Simulation summary

Formula; Space group; Theory; Remark; Result
Ni₃Ag; Pmm2, no. 25; DFT (PBEsol); -; orbital magnetic moment of the most magnetic element 0.051 μB
Mn₂NiSi; I4/mmm, no. 139; DFT-LDA; -; "orbital magnetic moment of the most magnetic element 0.011 μB; Poisson's ratio from the Hill-averaged bulk and shear moduli 0.325; longitudinal sound speed in the polycrystalline material 7.057 km/s; v_t (polycrystal) 3.591 km/s; Debye temperature from elastic wave velocities 546.4 K"
FeNi₄Zn₂Sn; P4/mmm, no. 123; r2SCAN meta-GGA; "not the ground state; doubtful"; orbital magnetic moment of the most magnetic element 0.063 μB